First-principles data

compound	symmetry	functional	result
WMo3Se8	P-6m2	rev-vdW-DF2	volume of the conventional unit cell (12 atoms) 246.7 Å³
ZnCdSn2P3As	P1	DFT (r2SCAN)	volume of the conventional unit cell 197.4 Å³; number of formula units Z 1; volume per atom 24.67 Å³
SbP2O6	Cmcm	DFT (r2SCAN)	volume of the conventional unit cell (36 atoms) 499.7 Å³
LuScN2	R-3m	DFT (r2SCAN)	volume of the conventional unit cell (hexagonal axes, 12 atoms) 148.7 Å³
ordered Ge0.75Si0.25O2	Pmmm	DFT (PBEsol)	volume of the conventional unit cell (12 atoms) 108.3 Å³
Hf5Al2C3	R-3m	PET-OMAD-S (machine-learned potential)	volume of the conventional unit cell (hexagonal axes) 465.9 Å³; number of atoms in the cell 30
Cu2ZnIn2Se5	Cm	DFT (PBEsol)	volume of the conventional unit cell 474.8 Å³; number of formula units Z 2; volume per atom 23.74 Å³
hcp Pt	P6_3/mmc	EAM (force field)	volume of the conventional unit cell 30.48 Å³; number of atoms in the cell 2
Rh2Mg3	P-3m1	HSE12s	volume of the conventional unit cell 87.39 Å³; number of formula units Z 1
Mo2NiCuAl6	Amm2	DFT (PBEsol)	volume of the conventional unit cell 280.0 Å³; number of atoms in the cell 20; volume per atom 14.00 Å³
Ca2IrO3	Immm	hybrid DFT (HSE06)	volume of the conventional unit cell 155.2 Å³; number of formula units Z 2; volume per atom 12.93 Å³
PbAl2O4	Ama2	DFT (r2SCAN)	volume of the conventional unit cell (28 atoms) 398.4 Å³
cubic BaCl2	Fm-3m	AM05	volume of the conventional unit cell (12 atoms) 390.8 Å³
CdZn3Sb8O16	P1	r²SCAN+rVV10	volume of the conventional unit cell 436.5 Å³; number of formula units Z 1
NaPdZr2F11	C2/m	DFT (r2SCAN)	volume of the conventional unit cell 450.0 Å³; number of formula units Z 2; volume per atom 15.00 Å³
Fe5Sb4	Imm2	DFT (r2SCAN)	volume of the conventional unit cell (18 atoms) 312.8 Å³
HfGeO4	P2/c	DFT (PBE)	volume of the conventional unit cell (Z = 2) 149.8 Å³
NiGaP	F-43m	DFT (PBEsol)	volume of the conventional unit cell (Z = 4) 165.8 Å³; volume per atom 13.82 Å³
Er2HfSeS4	Pnma	DFT (r2SCAN)	volume of the conventional unit cell 653.4 Å³; number of atoms in the cell 32
Ba4Mg8SnBiAs6	I-42m	GAM	volume of the conventional unit cell (40 atoms) 1107 Å³
MgIrSb	F-43m	DFT (r2SCAN)	volume of the conventional unit cell 240.4 Å³; number of atoms in the cell 12; volume per atom 20.03 Å³
TaVN2	Imm2	PET-OMat-S (machine-learned potential)	volume of the conventional unit cell (Z = 2) 78.82 Å³
TlSrSbI6	P312	r²SCAN+rVV10	volume of the conventional unit cell 408.2 Å³; number of formula units Z 1
CdZrN2	R-3m	MACE-MPA-0 (machine-learned potential)	volume of the conventional unit cell (hexagonal axes, 12 atoms) 159.2 Å³